Calculated properties

Calculations on the crystalline ScTaN2/a-ZrO2 interface with r²SCAN (remark: a learned potential made the glass) yield a work function of the parted electrode of 2.477 eV and a unrelaxed work of separation of 2.431 J/m².

With r²SCAN, we obtain for the InIr/a-Al2O3 interface (remark: a learned potential made the glass) a work function of the parted electrode of 4.16 eV and a unrelaxed work of separation of 0.750 J/m².

With r²SCAN, we obtain for the crystalline Nb3Al/a-ZrO2 interface (remark: a learned potential made the glass) a work function of the parted electrode of 4.227 eV and a unrelaxed work of separation of 3.131 J/m².

With r²SCAN, we obtain for the Co3Tl/a-ZrO2 interface (remark: a learned potential made the glass) a work function of the parted electrode of 3.956 eV and a unrelaxed work of separation of 0.427 J/m².

With r²SCAN, we obtain for crystalline Tc3Nb on amorphous HfO2 with 2 O/nm² between them (remark: a learned potential made the glass) a work function of the parted electrode of 4.762 eV and a unrelaxed work of separation of 2.971 J/m².

Calculations on the largely disordered Ni3Ca/a-HfO2 interface with r²SCAN (remark: a learned potential made the glass) yield a work function of the parted electrode of 2.928 eV and a unrelaxed work of separation of 3.425 J/m².

Calculations on the crystalline HfMoC2/a-ZrO2 interface with r²SCAN (remark: a learned potential made the glass) yield a work function of the parted electrode of 3.425 eV and a unrelaxed work of separation of 2.159 J/m².